Calculated properties

crystal, space group, system, method, remark, result, expt.
Ca2AsI, R-3m, -, TASK, -, hole effective mass (harmonic mean over directions) 0.756 m_0, -
rutile SnO2, P42/mnm, -0.75% biaxial strain in the (001) plane, GGA-PBEsol, -, hole effective mass (harmonic mean over directions) 1.403 m_0; strain energy per atom 1.375 meV/atom; average in-plane stress (tensile positive) -2.218 GPa, -
TiF2Cl2, Cmmm, -, DFT-LDA, doubtful, hole effective mass (harmonic mean over directions) 1.435 m_0, -
rhombohedral BaTiO3, -, -3% uniaxial strain along [0001], GGA-PBE, -, "hole effective mass (harmonic mean over directions) 1.210 m_0; strain energy per atom 8.363 meV/atom; uniaxial stress (+ tensile, − compressive) -7.043 GPa", -
Cs2AgCrCl6, P-3m1, -, DFT-LDA, -, hole effective mass (harmonic mean over directions) 3.238 m_0; maximum site-projected spin moment 2.709 Bohr magnetons, -
Al2GaN3, I4/mmm, -, DFT-LDA, -, hole effective mass (harmonic mean over directions) 0.728 m_0, -
C, Fd-3m, "+2% biaxial strain in the (001) plane, other dimensions held", GFN1-xTB (tight binding), -, hole effective mass (harmonic mean over directions) 0.423 m_0; strain energy per atom 17.73 meV/atom; average in-plane stress (tensile positive) 24.53 GPa, "unstrained C (diamond, Fd-3m): hole mass = 0.75 m_e (300 K, density-of-states)"
PbSbAsO6, P-31c, -, DFT-LDA, -, hole effective mass (harmonic mean over directions) 0.646 m_0, -
cubic CsSnBr3, Pm-3m, -2% uniaxial strain along [110], GGA-PBE, -, "hole effective mass (harmonic mean over directions) 0.070 m_0; strain energy per atom 0.858 meV/atom; uniaxial stress (+ tensile, − compressive) -0.333 GPa", -
w-BN, P63mc, "+1.6% biaxial strain in the (11-20) plane, other dimensions held", PBE+D2, -, hole effective mass (harmonic mean over directions) 0.691 m_0, -
zinc blende ZnS, F-43m, -3% biaxial strain in the (001) plane, GGA-PBEsol, -, hole effective mass (harmonic mean over directions) 0.359 m_0; strain energy per atom 11.83 meV/atom, "unstrained ZnS (zincblende, F-43m): hole mass = 0.59 m_e (300 K)"
GaAl6N7, R3m, -, PBE+D3, -, hole effective mass (harmonic mean over directions) 0.764 m_0, -
antifluorite Na2S, Fm-3m, at 4 GPa, GGA-PBEsol, doubtful, hole effective mass (harmonic mean over directions) 0.945 m_0, -
perovskite KZnF3, Pm-3m, -0.75% uniaxial strain along [001], rSCAN, doubtful, hole effective mass (harmonic mean over directions) 1.157 m_0, -
LaLuO3, Pnma, -, r²SCAN, -, hole effective mass (harmonic mean over directions) 1.175 m_0, -
Al3AsSb2, P-4m2, +1.5% uniaxial strain along [001], GGA-PBE, -, "hole effective mass (harmonic mean over directions) 0.166 m_0; strain energy per atom 1.131 meV/atom; uniaxial stress (+ tensile, − compressive) 0.894 GPa", -
hexagonal La2O2S, -, +4.5% biaxial strain in the (0001) plane, PW91, doubtful, hole effective mass (harmonic mean over directions) 1.968 m_0, -
wurtzite ZnTe, P63mc, at 3 GPa, DFT-LDA, -, hole effective mass (harmonic mean over directions) 0.243 m_0, "ZnTe (phase not stated) at ambient pressure: hole mass = 0.6 m_e (300 K, zincblende and wurtzite not distinguished)"
AlGaP2, R3m, -, GGA-PBEsol, -, hole effective mass (harmonic mean over directions) 0.261 m_0; Voigt–Reuss–Hill shear modulus 49.20 GPa; E_VRH 124.0 GPa; C11 161.0 GPa; C12 53.70 GPa, -
Cu4Br3Cl, P-43m, -, GGA-PBEsol, -, hole effective mass (harmonic mean over directions) 0.439 m_0; Voigt–Reuss–Hill shear modulus 11.61 GPa; E_VRH 32.59 GPa; maximum zone-centre phonon frequency ω_max of the modelled cell 225.9 cm⁻¹; CuBr–CuCl mixing energy (F-43m endmembers as reference) 3.003 meV/atom; polycrystalline Poisson's ratio ν (Hill average) 0.403, -
InGaAlP3, Imm2, -, WC, -, hole effective mass (harmonic mean over directions) 0.231 m_0, -
calcite LuBO3, R-3c, -, GGA-PBEsol, -, hole effective mass (harmonic mean over directions) 1.263 m_0; Voigt–Reuss–Hill shear modulus 66.10 GPa; E_VRH 173.7 GPa; C11 294.8 GPa; C12 126.8 GPa, -
hexagonal InGaO3, -, -2% biaxial strain in the (0001) plane, GGA-PBEsol, -, hole effective mass (harmonic mean over directions) 1.727 m_0; strain energy per atom 9.714 meV/atom; average in-plane stress (tensile positive) -6.809 GPa, -
Ca4SO3, Pm-3m, -, GGA-PBEsol, -, hole effective mass (harmonic mean over directions) 0.678 m_0; Voigt–Reuss–Hill shear modulus 63.04 GPa; E_VRH 153.1 GPa; maximum zone-centre phonon frequency ω_max of the modelled cell 451.2 cm⁻¹; polycrystalline Poisson's ratio ν (Hill average) 0.214; aggregate compressional wave velocity V_P 7.501 km s⁻¹, -
zinc blende BP, -, -, PBE+D4, -, hole effective mass (harmonic mean over directions) 0.281 m_0, -
layered rock salt NaInO2, -, on the lattice of CuInO2, GGA-PBEsol, doubtful, hole effective mass (harmonic mean over directions) 1.729 m_0, -
GaBNP, P3m1, +1.5% biaxial strain in the (0001) plane, GGA-PBE, -, hole effective mass (harmonic mean over directions) 0.390 m_0, -
HfSi2C3, P63mc, -, SCAN, -, hole effective mass (harmonic mean over directions) 0.516 m_0, -
3R-MoSSe, R3m, -2% uniaxial strain along [11-20], PBE+D3(BJ), -, "hole effective mass (harmonic mean over directions) 0.813 m_0; strain energy per atom 4.852 meV/atom; uniaxial stress (+ tensile, − compressive) -4.209 GPa", -
MgLi2SiS4, Pmn21, -, GGA-PBE, doubtful, hole effective mass (harmonic mean over directions) 1.486 m_0, -
wurtzite CdSe, -, -, revPBE, -, hole effective mass (harmonic mean over directions) 0.206 m_0, hole mass = 0.6 m_e (density-of-states)
NaAgLu2O4, I-4m2, -, GGA-PBEsol, -, hole effective mass (harmonic mean over directions) 1.380 m_0, -